First-principles data

Task: estimate the GGA-PBEsol result for TaCuAl (space group P4/nmm, tetragonal).
Answer: conventional cell volume (6 atoms) 90.77 Å³ and volume per atom 15.13 Å³

Q: What does MACE-MPA-0 (machine-learned potential) give for CuBiOTe (space group P4/nmm, tetragonal)?
A: The conventional cell volume (8 atoms) is 160.3 Å³ and the volume per atom is 20.04 Å³.

Q: What does r²SCAN+rVV10 give for KTlF₂ (space group P2₁/m, monoclinic)?
A: The conventional cell volume is 157.4 Å³, the number of formula units Z is 2 and the volume per atom is 19.67 Å³.

Q: What does GGA-PBEsol give for Li₂ReO₄ (space group Cmce, orthorhombic)?
A: The conventional cell volume is 285.3 Å³ and the number of atoms in the cell is 28.

Q: What does r²SCAN+D3(BJ) give for HfO₃ (space group Cmcm, orthorhombic)?
A: The conventional cell volume (Z = 4) is 184.5 Å³.

Q: What does PET-MAD-S 1.6 (machine-learned potential) give for TiSi₂O₆ (space group C222, orthorhombic)?
A: The conventional cell volume (18 atoms) is 280.6 Å³.

Q: What does r²SCAN give for Ge₂C (space group I4₁/amd, tetragonal)?
A: The conventional cell volume (Z = 4) is 182.5 Å³.

Q: What does r²SCAN0 give for NaLuF4 (space group P3)?
A: The conventional cell volume (18 atoms) is 205.7 Å³.

Q: What does r²SCAN give for In₄Ga₅Bi (space group Pmmn, orthorhombic)?
A: The conventional cell volume is 472.8 Å³ and the number of atoms in the cell is 20.

Task: estimate the r²SCAN result for B₂NP (space group P3m1, trigonal).
Answer: conventional cell volume (4 atoms) 35.14 Å³

Task: estimate the r²SCAN result for LuScMn4C4 (space group F222).
Answer: conventional cell volume 432.0 Å³ and number of atoms in the cell 40

Q: What does MS2 give for layered lithium cobalt dioxide?
A: The conventional cell volume (hexagonal axes, Z = 3) is 95.28 Å³ and the volume per atom is 7.940 Å³.